First-principles data

Within r2SCAN+rVV10, Rb3TaS4 [Pnma] is found to have a linear pressure coefficient of Eg of -10.1 meV/GPa, a theoretical volume deformation potential of the band gap aV of 0.20 eV, a theoretical dE_g^dir/d ln V of 0.20 eV and a K of 20.0 GPa.
Within r2SCAN+rVV10, BiAlSe [P21/m] is found to have a linear pressure coefficient of Eg of -158 meV/GPa, a theoretical volume deformation potential of the band gap aV of 2.73 eV, a theoretical dE_g^dir/d ln V of 1.24 eV and a K of 17.3 GPa.
Sm2O2Te [I4/mmm] was studied in DFT-r2SCAN (remark: 4f levels left out), where its linear pressure coefficient of Eg equals 23.6 meV/GPa, its theoretical volume deformation potential of the band gap aV equals -1.91 eV and its K equals 81.0 GPa.
Within r2SCAN+U, Rb5LiNiSi2O8 [C2/c] is found to have a linear pressure coefficient of Eg of 10.9 meV/GPa, a theoretical volume deformation potential of the band gap aV of -0.40 eV, a theoretical dE_g^dir/d ln V of -0.42 eV and a K of 36.6 GPa.
C2H8N4O6Zn [P-1] was studied in r2SCAN+rVV10, where its linear pressure coefficient of Eg equals -23.1 meV/GPa, its theoretical volume deformation potential of the band gap aV equals 0.42 eV, its theoretical dE_g^dir/d ln V equals 0.95 eV and its K equals 18.3 GPa.
Cs2SO4 [Pnma] was studied in DFT-r2SCAN, where its linear pressure coefficient of Eg equals 232 meV/GPa, its theoretical volume deformation potential of the band gap aV equals -6.24 eV, its theoretical dE_g^dir/d ln V equals -6.43 eV and its K equals 26.9 GPa. Experiment gives it a bulk modulus of 28.4 GPa.
Within r2SCAN+rVV10, KMnBi [P4/nmm] is found to have a linear pressure coefficient of Eg of 87.2 meV/GPa, a theoretical volume deformation potential of the band gap aV of -2.21 eV, a theoretical dE_g^dir/d ln V of -2.26 eV, a d(log moment)/d(log volume) of 0.14 and a K of 25.3 GPa.
Within r2SCAN+U, schneiderhöhnite (Fe4As5O13) is found to have a linear pressure coefficient of Eg of -43.3 meV/GPa, a theoretical volume deformation potential of the band gap aV of 2.05 eV, a theoretical dE_g^dir/d ln V of 2.00 eV, a d(log moment)/d(log volume) of 0.03 and a K of 47.3 GPa.
Within r2SCAN+rVV10, C2HAg2ClN2S2 [P21/c] is found to have a linear pressure coefficient of Eg of -57.1 meV/GPa, a theoretical volume deformation potential of the band gap aV of 1.36 eV, a theoretical dE_g^dir/d ln V of 1.39 eV and a K of 23.8 GPa.
La5CoRe3O16 [P-1] was studied in r2SCAN+U, where its linear pressure coefficient of Eg equals -5.1 meV/GPa, its theoretical volume deformation potential of the band gap aV equals 0.76 eV, its theoretical dE_g^dir/d ln V equals 0.50 eV, its d(log moment)/d(log volume) equals 0.12 and its K equals 150 GPa.
Within DFT-r2SCAN, Cd4ZnO5 [I4] is found to have a linear pressure coefficient of Eg of 18.2 meV/GPa, a theoretical volume deformation potential of the band gap aV of -2.62 eV and a K of 144 GPa.
Ba3CuRu2O9 [C2/m] was studied in DFT-r2SCAN, where its linear pressure coefficient of Eg equals 14.5 meV/GPa, its theoretical volume deformation potential of the band gap aV equals -2.01 eV, its theoretical dE_g^dir/d ln V equals -1.36 eV, its d(log moment)/d(log volume) equals 0.25 and its K equals 138 GPa.